DFT results

We ran DFT-PBEsol on monoclinic In2GaAlSb4 [No. 8] and found that its shear modulus (VRH average) is 23.59 GPa, its isotropic Young's modulus in the Voigt–Reuss–Hill (VRH) scheme is 60.52 GPa, its Poisson's ratio (Voigt–Reuss–Hill average) is 0.283, its empirically estimated Vickers hardness is 3.563 GPa, its isotropic aggregate V_P is 3.823 km/s and its S-wave velocity of the polycrystalline material is 2.105 km/s.

When monoclinic GaGeSe [No. 12] is calculated with rVV10, the shear modulus (VRH average) is 20.60 GPa, the isotropic Young's modulus in the Voigt–Reuss–Hill (VRH) scheme is 52.09 GPa and the Poisson's ratio (Voigt–Reuss–Hill average) is 0.264.

We ran DFT (LDA) on Ba2HgO2Cl2 [C2/m] and found that its shear modulus (VRH average) is 18.18 GPa, its isotropic Young's modulus in the Voigt–Reuss–Hill (VRH) scheme is 48.83 GPa, its Poisson's ratio (Voigt–Reuss–Hill average) is 0.343, its isotropic aggregate V_P is 3.554 km/s and its S-wave velocity of the polycrystalline material is 1.739 km/s.

When tetragonal Ti2CrH2 [No. 139] is calculated with SevenNet-l3i5 (machine-learned potential), the shear modulus (VRH average) is 44.32 GPa, the isotropic Young's modulus in the Voigt–Reuss–Hill (VRH) scheme is 120.1 GPa, the elastic stiffness c11 is 258.8 GPa, the elastic stiffness c12 is 146.6 GPa, the elastic stiffness c13 is 142.6 GPa and the elastic stiffness c33 is 121.1 GPa.

When tetragonal V4Mo3Rh [No. 123] is calculated with PET-OMat-S (machine-learned potential), the shear modulus (VRH average) is 61.62 GPa, the isotropic Young's modulus in the Voigt–Reuss–Hill (VRH) scheme is 168.7 GPa, the elastic stiffness c11 is 329.9 GPa, the elastic stiffness c12 is 169.0 GPa, the elastic stiffness c13 is 144.0 GPa and the elastic stiffness c33 is 350.1 GPa.

When trigonal TiPd2O6 [No. 162] (cell parameters taken from ZrPd2O6) is calculated with vdW-DF, the shear modulus (VRH average) is 77.56 GPa, the isotropic Young's modulus in the Voigt–Reuss–Hill (VRH) scheme is 192.2 GPa, the elastic stiffness c11 is 243.2 GPa, the elastic stiffness c12 is 74.25 GPa and the elastic stiffness c13 is 80.27 GPa.

When monoclinic TlZnInI2Br4 [No. 5] is calculated with PET-OMAD-S+D3(BJ) (machine-learned potential), the shear modulus (VRH average) is 6.97 GPa, the isotropic Young's modulus in the Voigt–Reuss–Hill (VRH) scheme is 18.99 GPa, the Poisson's ratio (Voigt–Reuss–Hill average) is 0.362, the isotropic aggregate V_P is 2.417 km/s, the S-wave velocity of the polycrystalline material is 1.123 km/s and the elastic Debye temperature θ_D is 118.6 K.

When tetragonal Zr4CuAl [No. 123] is calculated with PET-OMat-S (machine-learned potential), the shear modulus (VRH average) is 36.35 GPa, the isotropic Young's modulus in the Voigt–Reuss–Hill (VRH) scheme is 96.76 GPa, the elastic stiffness c11 is 133.1 GPa, the elastic stiffness c12 is 58.60 GPa, the elastic stiffness c13 is 89.61 GPa and the elastic stiffness c33 is 122.8 GPa.

We ran PET-OMat-S (machine-learned potential) on U2CuNiP4 [P21/m] (2 + 2 superlattice) and found that its shear modulus (VRH average) is 71.39 GPa, its isotropic Young's modulus in the Voigt–Reuss–Hill (VRH) scheme is 180.3 GPa, its Poisson's ratio (Voigt–Reuss–Hill average) is 0.263, its isotropic aggregate V_P is 4.894 km/s, its S-wave velocity of the polycrystalline material is 2.775 km/s and its elastic Debye temperature θ_D is 363.3 K.

We ran PET-OMAD-S (machine-learned potential) on orthorhombic LaSi5 [No. 71] and found that its shear modulus (VRH average) is 56.04 GPa, its isotropic Young's modulus in the Voigt–Reuss–Hill (VRH) scheme is 138.4 GPa, its highest Γ-point phonon frequency of the simulation cell is 391.5 1/cm, its Poisson's ratio (Voigt–Reuss–Hill average) is 0.235, its isotropic aggregate V_P is 6.103 km/s and its S-wave velocity of the polycrystalline material is 3.591 km/s.

When monoclinic Li2CaAsP [No. 8] is calculated with PET-OMat-S (machine-learned potential), the shear modulus (VRH average) is 29.56 GPa, the isotropic Young's modulus in the Voigt–Reuss–Hill (VRH) scheme is 73.40 GPa, the highest Γ-point phonon frequency of the simulation cell is 431.2 1/cm, the total energy with respect to the I4mm-ordered phase is -4.528 meV per atom, the Poisson's ratio (Voigt–Reuss–Hill average) is 0.242 and the isotropic aggregate V_P is 5.448 km/s.

We ran PET-OMat-S (machine-learned potential) on TaWMo2 [Cmmm] and found that its shear modulus (VRH average) is 99.26 GPa, its isotropic Young's modulus in the Voigt–Reuss–Hill (VRH) scheme is 262.6 GPa, its Poisson's ratio (Voigt–Reuss–Hill average) is 0.323, its isotropic aggregate V_P is 5.196 km/s, its S-wave velocity of the polycrystalline material is 2.656 km/s and its elastic Debye temperature θ_D is 348.5 K.

We ran SevenNet-0+D3(BJ) (machine-learned potential) on HfSn4Se10 [P-3m1] (remark: doubtful: it relaxed to a cell whose proportions differ from the given one's by over 8%) and found that its shear modulus (VRH average) is 15.14 GPa, its isotropic Young's modulus in the Voigt–Reuss–Hill (VRH) scheme is 39.98 GPa, its elastic stiffness c11 is 89.01 GPa, its elastic stiffness c12 is 36.95 GPa, its elastic stiffness c13 is 20.36 GPa and its elastic stiffness c33 is 38.21 GPa.

We ran MACE-MPA-0 (machine-learned potential) on tetragonal BaAl2ZrO6 [No. 123] and found that its shear modulus (VRH average) is 109.6 GPa, its isotropic Young's modulus in the Voigt–Reuss–Hill (VRH) scheme is 272.2 GPa, its elastic stiffness c11 is 286.4 GPa, its elastic stiffness c12 is 153.6 GPa, its elastic stiffness c13 is 100.5 GPa and its elastic stiffness c33 is 298.6 GPa.

We ran SevenNet-l3i5 (machine-learned potential) on VPd [P2/m] and found that its shear modulus (VRH average) is 48.83 GPa, its isotropic Young's modulus in the Voigt–Reuss–Hill (VRH) scheme is 135.2 GPa, its Poisson's ratio (Voigt–Reuss–Hill average) is 0.384, its isotropic aggregate V_P is 5.302 km/s, its S-wave velocity of the polycrystalline material is 2.300 km/s and its elastic Debye temperature θ_D is 319.8 K.

When Rb2HgZnF6 [Fm-3m] is calculated with PET-MAD-S 1.6 (machine-learned potential), the shear modulus (VRH average) is 23.60 GPa, the isotropic Young's modulus in the Voigt–Reuss–Hill (VRH) scheme is 63.50 GPa, the elastic stiffness c11 is 110.8 GPa, the elastic stiffness c12 is 47.43 GPa, the elastic stiffness c44 is 19.35 GPa and the Poisson's ratio (Voigt–Reuss–Hill average) is 0.346.